Computed values

DFT-r2SCAN predicts that Ti4Nb2In3C3 [C2/c] has an average Ti Bader charge of 1.47 e, an average Nb Bader charge of 1.24 e, an average In Bader charge of -0.74 e and an average C Bader charge of -2.05 e.
DFT-r2SCAN predicts that YCoP [P6_3/mmc] has an average Y Bader charge of 1.73 e, an average Co Bader charge of -0.52 e and an average P Bader charge of -1.21 e.
DFT-r2SCAN gives Ba3Pd2Pt7 [R-3m] an average Ba Bader charge of 1.28 e, an average Pd Bader charge of -0.12 e and an average Pt Bader charge of -0.52 e.
r2SCAN+U predicts that BiMn2O2(PO4) [Pnma] has an average Bi Bader charge of 1.91 e, an average Mn Bader charge of 1.57 e, an average P Bader charge of 3.87 e and an average O Bader charge of -1.49 e.
DFT-r2SCAN predicts that Zr2TiAuC [P4/mmm] has an average Zr Bader charge of 1.67 e, an average Ti Bader charge of 1.40 e, an average Au Bader charge of -2.42 e and an average C Bader charge of -2.33 e.
DFT-r2SCAN predicts that ErPt2Si2 [P4/nmm] has an average Er Bader charge of 1.75 e, an average Pt Bader charge of -1.91 e and an average Si Bader charge of 1.03 e.
DFT-r2SCAN gives Ag5(AsO4)F2 [Amm2] an average Ag Bader charge of 0.70 e, an average As Bader charge of 2.78 e, an average O Bader charge of -1.19 e and an average F Bader charge of -0.75 e.
r2SCAN+rVV10 predicts that CaMgBr4 [C2/m] has an average Ca Bader charge of 1.55 e, an average Mg Bader charge of 1.72 e and an average Br Bader charge of -0.82 e.
DFT-r2SCAN predicts that Zr2CuGa2 [C2/m] has an average Zr Bader charge of 1.40 e, an average Cu Bader charge of -0.78 e and an average Ga Bader charge of -1.00 e.
DFT-r2SCAN gives KBaAsO4 [Pnma] an average K Bader charge of 0.87 e, an average Ba Bader charge of 1.66 e, an average As Bader charge of 2.75 e and an average O Bader charge of -1.32 e.
DFT-r2SCAN predicts that Ag2Au3Ga [C2/c] has an average Ag Bader charge of 0.20 e, an average Au Bader charge of -0.36 e and an average Ga Bader charge of 0.68 e.
DFT-r2SCAN predicts that Cr2VS4 [C2/m] has an average Cr Bader charge of 1.38 e, an average V Bader charge of 1.36 e and an average S Bader charge of -1.03 e.
DFT-r2SCAN gives Ni3Al15Ge4 [Im-3m] an average Ni Bader charge of -4.20 e, an average Al Bader charge of 1.41 e and an average Ge Bader charge of -2.14 e.
DFT-r2SCAN gives Y5Ir2O12 [C2/m] an average Y Bader charge of 2.25 e, an average Ir Bader charge of 1.90 e and an average O Bader charge of -1.25 e.
DFT-r2SCAN predicts that LaRu2Zn2B [P4/mmm] has an average La Bader charge of 1.57 e, an average Ru Bader charge of -0.43 e, an average Zn Bader charge of -0.13 e and an average B Bader charge of -0.46 e.
DFT-r2SCAN gives V2Mo2C3 [C2/m] an average V Bader charge of 1.43 e, an average Mo Bader charge of 0.97 e and an average C Bader charge of -1.60 e.